## Zr6CO5 (space group P4/mmm)
HSE results
density of states within about 0.4 eV of the Fermi energy: 0.262 states/eV per atom

## MgCd2Hg2Te5 (space group Cm, No. 8)
WC results
remark: doubtful: it includes the strain energy of another functional's geometry
enthalpy of formation: -0.3 eV atom⁻¹

## WMoSi4 (space group P4/mmm)
r²SCAN results
total magnetic moment per atom: 0.0 μB/atom

## CaLaCrMoO6 (space group Pc)
r2SCAN+U results
enthalpy of formation: -2.9 eV atom⁻¹

## RbSi2BO6 (space group P212121, No. 19)
r²SCAN results
E(VB) − E(VB−1): 0.00 eV

## YSc3In2N6 (space group P3m1, No. 156), ε_biax = +1.5% in the (10-10) plane
GGA-PBEsol results
lowest ω_opt(Γ) (< 0 if imaginary): 68.97 cm⁻¹

## silver hexafluoroarsenate (space group R-3, No. 148)
r²SCAN results
enthalpy of formation: -2.1 eV atom⁻¹

## ScMn6GaGe5 (space group P-6m2, No. 187)
PBEsol+DMFT at 600 K with a fixed double counting, paramagnetic results
Eg (DMFT, paramagnetic): 0.0 eV
highest DMFT-calculated instantaneous local moment along the quantization axis: 2.65 μ_B
max. long-lived local moment mz (DMFT, PM phase): 1.95 μ_B

## Li5Fe4CoAs5 (space group P4/n, No. 85)
r²SCAN results
incompressibility: 51 GPa

## ScRu2RhGa4 (space group R-3m, No. 166), point defect Ge_Ga (next to 6 Ga, 3 Rh, 4 Ru and 1 Sc), 1 in every 16 substituted
MACE-MPA-0 (machine-learned potential) results
substitution energy: 0.3 eV

## film of C2/m Ni3Sn4(001) on P-4m2 AlGaAs2(001) [zincblende (100)]
r2SCAN+rVV10 results
shortest nearest-neighbor distance across the interface: 2.32 Å
interface dipole: -0.15 eV

## strontium niobium oxynitride (space group P42/mcm, No. 132)
r²SCAN results
electron eff. mass (ab plane): 0.46 m_0
electron effective mass along [001]: 0.32 m_0